1. double perovskite NaBa2IO6: PBE total spin moment 0.00 μB per formula unit
2. Be2Nb2O5 (No. 160): r²SCAN total magnetic moment per formula unit 0.16 μB
3. DyCo2RuB2 (No. 65): r²SCAN (remark: 4f moments left out) total spin moment 0.00 μB/formula unit
4. NdAlTeO6 (No. 149): PBEsol (remark: 4f moments left out) total magnetic moment per formula unit 0.00 μB
5. NbNiPt (No. 28): TPSS (remark: another spin order may be lower) total spin moment per formula unit 0.53 μB
6. ReMn3H2 (No. 164): PBE total magnetic moment 0.00 μB/formula unit
7. ZrZnAl2 (No. 123): r²SCAN total magnetic moment 0.00 μB/formula unit
8. NaLuCl4 (No. 60): HSE06 total spin moment per formula unit 0.00 μB
9. L12 Fe3Ni: PBE magnetic moment 8.36 μB per formula unit
10. antiperovskite MgCo3C (Pm-3m): r²SCAN total magnetic moment 0.00 μB/formula unit
11. Cs2HfO3 (No. 63): HSE06 total magnetic moment 0.00 μB/formula unit
12. Bi2O2Te (No. 139): r²SCAN magnetic moment 0.00 μB per formula unit
13. ZnSnNCl (No. 33): r²SCAN magnetic moment 0.00 μB/formula unit
14. CuIn2Ge2N5 (No. 166): r²SCAN total magnetic moment per formula unit 0.00 μ_B
15. RbFeSeS (C2/m): r2SCAN+rVV10 net magnetic moment 0.00 μB per formula unit
16. In2BiSe (I41/amd): r2SCAN+rVV10 total spin moment 0.00 μB/formula unit
17. Zr2Ta2CoIrSi4 (No. 21): BEEF-vdW (remark: another spin order may be lower) magnetic moment per formula unit 1.28 μB
18. MgCuAl2GeAs3S2 (No. 21): r²SCAN total spin moment 0.00 μB per formula unit
19. infinite-layer SrCuO2: r²SCAN magnetic moment 0.00 μB/formula unit
20. YGaGe (No. 156): r²SCAN net moment per formula unit 0.00 μB
21. Cs2SeCl6 (No. 225): r2SCAN+rVV10 total magnetic moment per formula unit 0.00 μ_B
22. W4B (No. 59): r²SCAN total magnetic moment 0.00 μB/formula unit
23. La2Pd6As (No. 225): r²SCAN total spin moment 0.00 μB/formula unit
24. MnFePtPd (No. 47): PBE (remark: not the ground state) total spin moment 7.51 μB per formula unit
25. NbAu2Co (No. 123): LDA (remark: another spin order may be lower) magnetic moment 1.28 μB per formula unit
26. FeSe (No. 216): LDA (remark: not the ground state) total spin moment 0.38 μB per formula unit
27. Mn2Ge2STe3 (R3m): r2SCAN+rVV10 (remark: not the ground state) net moment 10.0 μB/formula unit
28. LiWF5 (P4/n): r²SCAN total magnetic moment per formula unit 0.00 μB
29. FeIr3 (No. 221): r²SCAN (remark: other calculations of this phase find no net moment) net moment 3.74 μB/formula unit
30. Mg3Rh2Sb4 (No. 146): r2SCAN+rVV10 total spin moment 0.00 μB/formula unit
31. SrAu3Si (No. 129): r²SCAN total spin moment 0.00 μB per formula unit
32. KNiIO6 (No. 149): r2SCAN+U net magnetic moment 0.00 μB per formula unit